First-principles data

r²SCAN+rVV10 predicts that C$_{7}$H$_{6}$N$_{4}$O$_{2}$ (P2$_{1}$/c) has a Bader partial charge averaged over C sites of 0.94 e, a Bader partial charge averaged over H sites of 0.18 e, a Bader partial charge averaged over O sites of -1.23 e and a Bader partial charge averaged over N sites of -1.29 e.
r²SCAN+rVV10 predicts that MgCuSn$_{2}$As$_{4}$ (I$\bar{4}$) has a Bader partial charge averaged over Mg sites of 1.57 e, a Bader partial charge averaged over Cu sites of 0.25 e, a Bader partial charge averaged over Sn sites of 0.78 e and a Bader partial charge averaged over As sites of -0.84 e.
DFT-r2SCAN predicts that Hf$_{6}$O (P$\bar{3}$1m) has a Bader partial charge averaged over Hf sites of 0.25 e and a Bader partial charge averaged over O sites of -1.52 e.
DFT-r2SCAN predicts that Ba$_{4}$IrO$_{6}$ (R$\bar{3}$c) has a Bader partial charge averaged over Ba sites of 1.52 e, a Bader partial charge averaged over Ir sites of 1.56 e and a Bader partial charge averaged over O sites of -1.27 e.
r²SCAN+rVV10 gives Mg3[BPO4(OH)3]2·6H2O (P-1) a Bader partial charge averaged over Mg sites of 1.78 e, a Bader partial charge averaged over H sites of 0.63 e, a Bader partial charge averaged over B sites of 2.45 e, a Bader partial charge averaged over P sites of 3.88 e and a Bader partial charge averaged over O sites of -1.47 e.
r²SCAN+rVV10 predicts that Ga$_{4}$SnSe$_{7}$ (Pmn2$_{1}$) has a Bader partial charge averaged over Ga sites of 1.07 e, a Bader partial charge averaged over Sn sites of 0.95 e and a Bader partial charge averaged over Se sites of -0.75 e.
DFT-r2SCAN predicts that NaGa(TeO$_{3}$)$_{2}$ (Pbca) has a Bader partial charge averaged over Na sites of 0.90 e, a Bader partial charge averaged over Ga sites of 2.04 e, a Bader partial charge averaged over Te sites of 2.36 e and a Bader partial charge averaged over O sites of -1.28 e.
DFT-r2SCAN gives Cs$_{4}$Ag$_{3}$SrF$_{12}$ (Im$\bar{3}$m) a Bader partial charge averaged over Cs sites of 0.92 e, a Bader partial charge averaged over Ag sites of 1.23 e, a Bader partial charge averaged over Sr sites of 1.69 e and a Bader partial charge averaged over F sites of -0.75 e.
r²SCAN+U predicts that La5Mo4O16 (P1) has a Bader partial charge averaged over La sites of 2.20 e, a Bader partial charge averaged over Mo sites of 2.32 e and a Bader partial charge averaged over O sites of -1.27 e.
DFT-r2SCAN predicts that ScTiGe (I4/mmm) has a Bader partial charge averaged over Sc sites of 1.49 e, a Bader partial charge averaged over Ti sites of 0.69 e and a Bader partial charge averaged over Ge sites of -2.18 e.
r²SCAN+rVV10 gives Cs$_{2}$CaCuBr$_{5}$ (Cmc2$_{1}$) a Bader partial charge averaged over Cs sites of 0.84 e, a Bader partial charge averaged over Ca sites of 1.56 e, a Bader partial charge averaged over Cu sites of 0.51 e and a Bader partial charge averaged over Br sites of -0.75 e.
DFT-r2SCAN predicts that ordered Cs$_{0.5}$Na$_{0.5}$N$_{2}$ (I4$_{1}$/amd) has a Bader partial charge averaged over Cs sites of 0.77 e, a Bader partial charge averaged over Na sites of 0.91 e and a Bader partial charge averaged over N sites of -0.42 e.
DFT-r2SCAN predicts that Ba$_{3}$Sr$_{2}$Au$_{3}$ (Cm) has a Bader partial charge averaged over Ba sites of 1.05 e, a Bader partial charge averaged over Sr sites of 1.07 e and a Bader partial charge averaged over Au sites of -1.77 e.
DFT-r2SCAN gives ZnV2Te2O10 (P-1) a Bader partial charge averaged over Zn sites of 1.46 e, a Bader partial charge averaged over V sites of 2.33 e, a Bader partial charge averaged over Te sites of 2.47 e and a Bader partial charge averaged over O sites of -1.11 e.
DFT-r2SCAN gives antiperovskite AgMn3N a Bader partial charge averaged over Mn sites of 0.88 e, a Bader partial charge averaged over Ag sites of -0.95 e and a Bader partial charge averaged over N sites of -1.68 e.
DFT-r2SCAN gives ZrMoZn (R$\bar{3}$m) a Bader partial charge averaged over Zr sites of 1.29 e, a Bader partial charge averaged over Mo sites of -0.69 e and a Bader partial charge averaged over Zn sites of -0.60 e.
r²SCAN+U gives RbCrAs$_{2}$O$_{7}$ (P$\bar{1}$) a Bader partial charge averaged over Rb sites of 0.89 e, a Bader partial charge averaged over Cr sites of 1.99 e, a Bader partial charge averaged over As sites of 2.83 e and a Bader partial charge averaged over O sites of -1.22 e.
DFT-r2SCAN predicts that Na$_{2}$Cu$_{2}$PuS$_{4}$ (C2/m) has a Bader partial charge averaged over Na sites of 0.88 e, a Bader partial charge averaged over Cu sites of 0.46 e, a Bader partial charge averaged over Pu sites of 1.86 e and a Bader partial charge averaged over S sites of -1.13 e.
r²SCAN+rVV10 predicts that K$_{3}$IBr$_{2}$ (P$\bar{3}$m1) has a Bader partial charge averaged over K sites of 0.83 e, a Bader partial charge averaged over I sites of -0.82 e and a Bader partial charge averaged over Br sites of -0.84 e.
DFT-r2SCAN predicts that La$_{3}$Bi$_{13}$Ti$_{12}$O$_{48}$ (P1) has a Bader partial charge averaged over La sites of 2.17 e, a Bader partial charge averaged over Bi sites of 1.99 e, a Bader partial charge averaged over Ti sites of 2.31 e and a Bader partial charge averaged over O sites of -1.25 e.
DFT-r2SCAN gives TiCu$_{4}$ZnIn$_{2}$ (P4/mmm) a Bader partial charge averaged over Ti sites of 1.28 e, a Bader partial charge averaged over Cu sites of -0.41 e, a Bader partial charge averaged over Zn sites of 0.19 e and a Bader partial charge averaged over In sites of 0.08 e.
DFT-r2SCAN gives Mg$_{4}$Rh$_{3}$Ag (I4/mmm) a Bader partial charge averaged over Mg sites of 1.58 e, a Bader partial charge averaged over Rh sites of -1.74 e and a Bader partial charge averaged over Ag sites of -1.11 e.
DFT-r2SCAN gives CaMn$_{3}$Al$_{9}$ (C2/m) a Bader partial charge averaged over Ca sites of 1.32 e, a Bader partial charge averaged over Mn sites of -1.10 e and a Bader partial charge averaged over Al sites of 0.22 e.
DFT-r2SCAN gives Ra3SrCa2W2O12 (R3) a Bader partial charge averaged over Ra sites of 1.63 e, a Bader partial charge averaged over Sr sites of 1.66 e, a Bader partial charge averaged over Ca sites of 1.58 e, a Bader partial charge averaged over W sites of 3.12 e and a Bader partial charge averaged over O sites of -1.33 e.
DFT-r2SCAN predicts that Ca$_{2}$PdPt$_{4}$Ga$_{3}$ (P$\bar{4}$m2) has a Bader partial charge averaged over Ca sites of 1.45 e, a Bader partial charge averaged over Pd sites of -0.31 e, a Bader partial charge averaged over Pt sites of -1.05 e and a Bader partial charge averaged over Ga sites of 0.53 e.
DFT-r2SCAN gives La$_{2}$Pt$_{6}$AlGe (C2/m) a Bader partial charge averaged over La sites of 1.77 e, a Bader partial charge averaged over Pt sites of -1.01 e, a Bader partial charge averaged over Al sites of 2.07 e and a Bader partial charge averaged over Ge sites of 0.48 e.
DFT-r2SCAN predicts that Sc$_{5}$HfRu$_{6}$ (Immm) has a Bader partial charge averaged over Sc sites of 1.49 e, a Bader partial charge averaged over Hf sites of 1.46 e and a Bader partial charge averaged over Ru sites of -1.49 e.
r²SCAN+rVV10 gives La$_{4}$RhTe$_{2}$Se (P2/m) a Bader partial charge averaged over La sites of 1.51 e, a Bader partial charge averaged over Rh sites of -1.94 e, a Bader partial charge averaged over Te sites of -1.33 e and a Bader partial charge averaged over Se sites of -1.45 e.
DFT-r2SCAN predicts that Cd3ZnO4 (P-43m) has a Bader partial charge averaged over Cd sites of 1.19 e, a Bader partial charge averaged over Zn sites of 1.28 e and a Bader partial charge averaged over O sites of -1.22 e.
DFT-r2SCAN gives SrPd$_{4}$Sn$_{6}$ (I$\bar{4}$2m) a Bader partial charge averaged over Sr sites of 1.39 e, a Bader partial charge averaged over Pd sites of -0.67 e and a Bader partial charge averaged over Sn sites of 0.22 e.
DFT-r2SCAN predicts that Mn$_{3}$CoIr$_{12}$ (P4/mmm) has a Bader partial charge averaged over Mn sites of 1.03 e, a Bader partial charge averaged over Co sites of 0.61 e and a Bader partial charge averaged over Ir sites of -0.31 e.
DFT-r2SCAN predicts that Nb$_{12}$IrSn$_{3}$ (Pmmm) has a Bader partial charge averaged over Nb sites of 0.43 e, a Bader partial charge averaged over Ir sites of -2.12 e and a Bader partial charge averaged over Sn sites of -1.00 e.